{"compound": "titanium oxide (TiO2)", "system": "V(O)-mediated C(O) diffusion, rutile, q = 0", "method": "RPA+ on r²SCAN's orbitals", "remark": "The test that the top is a first-order saddle didn't settle; this method missed its lab check", "migration barrier (in all three dimensions) [eV]": 1.51}
{"compound": "zinc selenide (ZnSe)", "system": "interstitial Hf (Hf(i)) diffusion, zinc-blende, q = +4", "method": "HSE06 hybrid DFT", "remark": "In r2SCAN a form with the displaced host atom further from the guest, or the host further rearranged, lies up to 0.1 eV below the lowest compact form; this method missed its lab check", "migration barrier (in all three dimensions) [eV]": 0.94}